| Compound | Space group | Case | Functional | Remark | Result |
|---|---|---|---|---|---|
| Ba<sub>2</sub>Mg<sub>6</sub>Ga<sub>3</sub> | P-62m, #189 | - | r²SCAN | - | mean Bader basin volume (Ba) 30.4 Å³; mean Bader basin volume (Mg) 14.9 Å³; mean Bader basin volume (Ga) 51.1 Å³ |
| Ce2NiGa12 | P4/nbm | - | r²SCAN | - | mean Bader basin volume (Ce) 21.8 Å³; mean Bader basin volume (Ni) 14.5 Å³; mean Bader basin volume (Ga) 18.4 Å³ |
| CsZn2HP2O8 | Cmce | - | r2SCAN shifted to the HSE06 gap | - | onset of direct absorption at 1 per μm 6.93 eV; calculated onset above band gap 0.89 eV; onset of direct absorption at 10 per μm 7.42 eV; direct absorption at 589 nm 0.00 per μm; efficiency of an ideal solar cell 0.5 μm thick by direct absorption 0.0 % |
| La<sub>3</sub>PtBi | Cmcm, #63 | - | r2SCAN+rVV10 | - | mean Bader basin volume (La) 26.5 Å³; mean Bader basin volume (Pt) 34.5 Å³; mean Bader basin volume (Bi) 43.5 Å³ |
| CaTiN<sub>2</sub> | Pmmn, #59 | temperature: 300 K | r²SCAN | - | lattice thermal conductivity within one 100 nm grain (a) 5.8 W/(m K); lattice thermal conductivity within one 100 nm grain (b) 7.3 W/(m K); lattice thermal conductivity within one 100 nm grain (c) 5.2 W/(m K) |
| Ba2Cd2In | Immm | - | HSE06 | - | energy of formation -0.38 eV/atom |
| MoS<sub>3</sub> | Imma, #74 | +2% biaxial strain in (001), no Poisson relaxation | CHGNet 0.3.0 (machine-learned potential) | - | lowest optical phonon at the zone centre (negative if imaginary) -228.7 cm⁻¹ |
| Ca3MgSi2O8 | P21/c | (101) surface, ending in Ca over Ca2O2 | r²SCAN | - | calculated gap at face 3.27 eV |
| Ca<sub>2</sub>HfO<sub>4</sub> | Pbam, #55 | Cl dopant on an O site, 4g (0.23, 0.04, 0), in the defect's most favourable growth limit | r2SCAN with HSE06 band edges | further charges may be stable | formation energy with Fermi level at valence band top (charge +1) -2.60 eV |
| ordered Mg<sub>0.8</sub>Hg<sub>0.2</sub>S<sub>0.4</sub>Te<sub>0.6</sub> | Cm, #8 | - | r²SCAN | - | energy of formation -1.03 eV/atom |
| BaCa<sub>2</sub>RhO<sub>5</sub> | Immm, #71 | - | r²SCAN | - | quadrupole coupling size (Ca) 1.22 MHz; highest NQR line (Ca) 0.246 MHz; field gradient Vzz (Rh) 10.5 ×10²¹ V/m²; field gradient's asymmetry (Rh) 0.30 |
| Ti2Pt2GaAl | P-6m2 | - | r²SCAN | - | states at the Fermi level per eV per atom of its element (Ti 3d) 0.77; states at the Fermi level per eV per atom of its element (Pt 5d) 0.18; states at the Fermi level per eV per atom of its element (Ga 4s) 0.015; states at the Fermi level per eV per atom of its element (Ga 4p) 0.21; states at the Fermi level per eV per atom of its element (Al 3p) 0.18 |